At the r²SCAN+rVV10 level, Ga₂NaCsCl₈ in R3̄ shows a distance to the convex hull of 0.0 meV atom⁻¹, an atomization energy per atom of 3.32 eV atom⁻¹ and a mass density of 2.92 g/cc.
At the r²SCAN+rVV10 level, SnTiK₂Cl₈ in P2/m shows a distance to the convex hull of 104 meV atom⁻¹, an atomization energy per atom of 3.54 eV atom⁻¹, a mass density of 2.53 g/cc and a SOC-corrected formation energy of -1.812 eV atom⁻¹.
At the DFT-r2SCAN level, Bi3InO7 in C2221 shows a distance to the convex hull of 87 meV atom⁻¹, an atomization energy per atom of 3.89 eV atom⁻¹, a mass density of 8.91 g/cc and a SOC-corrected formation energy of -1.106 eV atom⁻¹.
At the r²SCAN+U level, CoAg₄F₇ in P1̄ shows a distance to the convex hull of 35 meV atom⁻¹ and a mass density of 6.24 g/cc.
According to r²SCAN+rVV10, Mg2CdBr6 in P-31m has a distance to the convex hull of 5 meV atom⁻¹, an atomization energy per atom of 3.02 eV atom⁻¹ and a mass density of 4.33 g/cc.
At the r²SCAN+rVV10 level, PuMnTlS₃ in P2₁/m shows a distance to the convex hull of 41 meV atom⁻¹, an atomization energy per atom of 4.46 eV atom⁻¹, a mass density of 6.29 g/cc and a SOC-corrected formation energy of -1.301 eV atom⁻¹.
At the DFT-r2SCAN level, RbRh5S8 in C2/m shows a distance to the convex hull of 0.0 meV atom⁻¹, an atomization energy per atom of 4.39 eV atom⁻¹ and a mass density of 5.38 g/cc.
At the r²SCAN+rVV10 level, C2H7BF4N4O in P21/c shows a distance to the convex hull of 19 meV atom⁻¹, an atomization energy per atom of 4.55 eV atom⁻¹ and a mass density of 1.92 g/cc.
According to r²SCAN+rVV10, TiRbICl₄ in C2/m has a distance to the convex hull of 78 meV atom⁻¹, an atomization energy per atom of 3.60 eV atom⁻¹, a mass density of 2.73 g/cc and a SOC-corrected formation energy of -1.818 eV atom⁻¹.
According to r²SCAN+U, Pu2SeF4 in R-3m has a distance to the convex hull of 0.0 meV atom⁻¹ and a mass density of 9.55 g/cc.
At the r²SCAN+rVV10 level, Bi₂ZnMgNa₂ in Ibam shows a distance to the convex hull of 9 meV atom⁻¹, an atomization energy per atom of 2.20 eV atom⁻¹, a mass density of 5.71 g/cc and a SOC-corrected formation energy of -0.368 eV atom⁻¹.
At the r²SCAN+U level, PuPbCsI₆ in P312 shows a distance to the convex hull of 14 meV atom⁻¹ and a mass density of 4.53 g/cc.
According to r²SCAN+rVV10, ordered Zr₀.₅Ti₀.₅Se₂ in C2/m has a distance to the convex hull of 20 meV atom⁻¹, an atomization energy per atom of 5.03 eV atom⁻¹ and a mass density of 5.27 g/cc.
At the r²SCAN+rVV10 level, C₁₁H₁₆Cl₂HgN₄ in P1̄ shows a distance to the convex hull of 217 meV atom⁻¹, an atomization energy per atom of 4.39 eV atom⁻¹, a mass density of 2.30 g/cc and a SOC-corrected formation energy of -0.137 eV atom⁻¹.
At the r²SCAN+rVV10 level, ZnRb₂SiTe₄ in I4̄2m shows a distance to the convex hull of 0.0 meV atom⁻¹, an atomization energy per atom of 3.01 eV atom⁻¹, a mass density of 4.86 g/cc and a SOC-corrected formation energy of -0.736 eV atom⁻¹.
At the DFT-r2SCAN level, Cu₂SrO₃ in Cmmm shows a distance to the convex hull of 8 meV atom⁻¹, an atomization energy per atom of 4.56 eV atom⁻¹ and a mass density of 5.51 g/cc.
According to r²SCAN+rVV10, Pt(NH3)2(OH)Cl·H2O in P21/c has a distance to the convex hull of 62 meV atom⁻¹, an atomization energy per atom of 3.60 eV atom⁻¹, a mass density of 3.48 g/cc and a SOC-corrected formation energy of -0.679 eV atom⁻¹.
According to r²SCAN+rVV10, Tl6SCl4 in P4/mnc has a distance to the convex hull of 0.0 meV atom⁻¹, an atomization energy per atom of 3.04 eV atom⁻¹, a mass density of 7.34 g/cc and a SOC-corrected formation energy of -0.920 eV atom⁻¹. Experiment gives Tl6SCl4 (phase not stated) a formation enthalpy of -928.1 kJ/mol, or -0.8745 eV/atom (298 K, EMF).
According to r²SCAN+rVV10, ThBaAs₂ in R3̄m has a distance to the convex hull of 0.0 meV atom⁻¹, an atomization energy per atom of 5.26 eV atom⁻¹, a mass density of 6.81 g/cc and a SOC-corrected formation energy of -1.590 eV atom⁻¹.
At the r²SCAN+U level, MnIn2CrO6 in P1 shows a distance to the convex hull of 63 meV atom⁻¹ and a mass density of 6.41 g/cc.
At the DFT-r2SCAN level, MnSrPoO₆ in P312 shows a distance to the convex hull of 35 meV atom⁻¹, an atomization energy per atom of 4.49 eV atom⁻¹, a mass density of 5.81 g/cc and a SOC-corrected formation energy of -1.715 eV atom⁻¹.
At the r²SCAN+U+rVV10 level, MnHg₃O₂F₆ in P3̄m1 shows a distance to the convex hull of 22 meV atom⁻¹, a mass density of 7.02 g/cc and a SOC-corrected formation energy of -1.694 eV atom⁻¹.
At the DFT-r2SCAN level, Cs₂MgSe₂O₆ in R3̄m shows a distance to the convex hull of 0.0 meV atom⁻¹, an atomization energy per atom of 3.97 eV atom⁻¹ and a mass density of 4.67 g/cc.
According to r²SCAN+U, CoKTeO₆ in P312 has a distance to the convex hull of 103 meV atom⁻¹, a mass density of 4.06 g/cc and a SOC-corrected formation energy of -1.121 eV atom⁻¹.